DFT results

r²SCAN gives Pd7PtAg4 (P-1) a calculated band gap of 0.00 eV.

r2SCAN+rVV10 with HSE06 band edges predicts that monolayer WS2 on Ag(111) (remark: this method failed a lab check: a barrier's change between two contacts, against spectra) has an electron Schottky barrier of 0.414 eV and a hole Schottky barrier of 1.652 eV.

r²SCAN gives Cu₂K₃O₄ (Cmcm) a K/G of 2.47, a longitudinal wave speed c_L of 4.50 km s⁻¹, a shear sound velocity of 2.31 km s⁻¹, a mean sound speed of 2.59 km s⁻¹, a Debye temperature of 303 K and a glass limit of κ_lat of 0.78 W/m-K.

revTPSS predicts that V2MnFe (Fm-3m) has a cell volume per atom of 11.4 Å³/atom.

r²SCAN gives KCd2Zn2P3 (R-3m) a hull distance of 0.0 meV atom⁻¹, a cohesion energy of 2.38 eV per atom and a crystallographic density D_x of 4.51 g/cm³.

r²SCAN gives LaFe2Al (Pmma) a shortest Fe–Fe distance of 2.47 Å, a NN Fe–Al separation of 2.56 Å and a NN La–Fe separation of 2.98 Å.

r2SCAN+rVV10 gives UInTl₂S₄ (P2/m) a magnetization M of 0.35 μB/atom.

HSE predicts that SnInNaF₆ (P312) (remark: doubtful: it includes the strain energy of another functional's geometry) has a formation energy from the elements of -2.52 eV per atom.

r²SCAN gives the (203̄) surface of LiNa₅B₆O₁₂ (C2) a surface formation energy of 0.36 J m-2.

HSE gives a palladium interstitial defect in GaN (remark: further charges may be stable) an average phonon energy for electron capture in charge state +1 of 61 meV.

r²SCAN gives ErCsP₂O₇ (P2₁/c) a formation energy from the elements of -2.94 eV per atom.

HSE06 with spin–orbit coupling gives hole carriers in LaTe₂ (Pma2) a (S²σ/τ)_max at room temperature of 34 ×10¹⁰ W/(m K² s), a (S²σ/τ)_max at T = 600 K of 59 ×10¹⁰ W/(m K² s) and a (S²σ/τ)_max at T = 900 K of 72 ×10¹⁰ W/(m K² s).

r2SCAN with spin–orbit coupling predicts that electrons as charge carriers in InGeO₃ (C2/c) has a thermoelectric power at 900 K and a carrier density of 1e+18 cm⁻³ of -756 μV/K, a thermoelectric power at 900 K and a carrier density of 1e+19 cm⁻³ of -557 μV/K, a thermoelectric power at 900 K and a carrier density of 1e+20 cm⁻³ of -359 μV/K and a thermoelectric power at 900 K and a carrier density of 1e+21 cm⁻³ of -164 μV/K.

r²SCAN predicts that substitutional tin on the gallium site adjacent to substitutional tungsten on the indium site in ZnGaInO₄ (P2/m) (ordered alloy) (remark: Sn_Ga–W_In(+4) can rearrange into a lower defect; Sn_Ga–W_In(+4) may not be converged; Sn_Ga–W_In(+3) can rearrange into a lower defect) has a (3+/4+) charge transition level above the VBM of 1.01 eV.

r²SCAN gives LaMgRhGe2 (I-4m2) a La 5d contribution to N(E_F) in states per eV per La atom of 0.55, a La 4f contribution to N(E_F) in states per eV per La atom of 0.051, a Rh 4d contribution to N(E_F) in states per eV per Rh atom of 0.55, a Ge 4s contribution to N(E_F) in states per eV per Ge atom of 0.022 and a Ge 4p contribution to N(E_F) in states per eV per Ge atom of 0.23.

HSE06 with spin–orbit coupling gives electrons in KH3F4 (R-3c) a (S²σ/τ)_max at room temperature of 3.2 ×10¹⁰ W/(m K² s), a (S²σ/τ)_max at T = 600 K of 9.0 ×10¹⁰ W/(m K² s) and a (S²σ/τ)_max at T = 900 K of 16 ×10¹⁰ W/(m K² s).